With r2SCAN+rVV10 with HSE06 band edges, we obtain for a Si_N center in PtN₂S₂ (space group C2/m) (assuming phase equilibrium with the bulk decomposition products) a charge-state +3 formation energy (EF at the VB maximum) of 4.63 eV, a charge-state +2 formation energy (EF at the VB maximum) of 4.68 eV, a charge-state +1 formation energy (EF at the VB maximum) of 4.34 eV, a charge-state 0 formation energy (EF at the VB maximum) of 6.24 eV and a charge-state -1 formation energy (EF at the VB maximum) of 8.35 eV. Calculations on a Pr_Cd center in Cs₂CdSn₃Se₈ (space group P2₁2₁2₁) (at the chemical potential limit most favorable to the defect) with r2SCAN+rVV10 with HSE06 band edges (remark: further charges may be stable) yield a charge-state +1 formation energy (EF at the VB maximum) of 0.14 eV, a charge-state 0 formation energy (EF at the VB maximum) of 1.94 eV and a charge-state -1 formation energy (EF at the VB maximum) of 3.69 eV.